At the r²SCAN+rVV10 level, platinum diselenide monolayer in contact with graphite shows an unrelaxed W_sep of 0.303 J/m², an interlayer spacing at the contact of 3.447 Å, a contact work function of 4.321 eV and a ΔE_vac on adding the sheet of 0.325 eV. According to r²SCAN+rVV10, zirconium trisulfide monolayer in contact with niobium disulfide has an unrelaxed W_sep of 0.282 J/m², an interlayer spacing at the contact of 3.28 Å, a contact work function of 6.27 eV and a ΔE_vac on adding the sheet of -0.230 eV. According to r²SCAN+rVV10, palladium diselenide monolayer in contact with thallium(0001) has an unrelaxed W_sep of 0.572 J/m², an interlayer spacing at the contact of 2.717 Å, a contact work function of 3.621 eV and a ΔE_vac on adding the sheet of 0.820 eV. At the r²SCAN+rVV10 level, antimony telluride monolayer in contact with platinum(111) shows an unrelaxed W_sep of 1.689 J/m², an interlayer spacing at the contact of 2.287 Å, a contact work function of 5.824 eV and a ΔE_vac on adding the sheet of -1.188 eV. According to r²SCAN+rVV10, platinum ditelluride monolayer in contact with lead(111) has an unrelaxed W_sep of 0.513 J/m², an interlayer spacing at the contact of 3.20 Å, a contact work function of 3.90 eV and a ΔE_vac on adding the sheet of 0.589 eV. At the r²SCAN+rVV10 level, molybdenum disulfide monolayer in contact with iridium(110) shows an unrelaxed W_sep of 1.939 J/m², an interlayer spacing at the contact of 2.154 Å and a contact work function of 4.884 eV.